3C-aluminum nitride, carriers: electrons by HSE06 hybrid DFT (remark: or more) → minimum vertical separation between the two lowest conduction bands near the CBM (HSE06) 3 eV, smallest vertical energy difference, up to 5 eV, between the electron band and the next band near the conduction band edge in HSE06 5.00 eV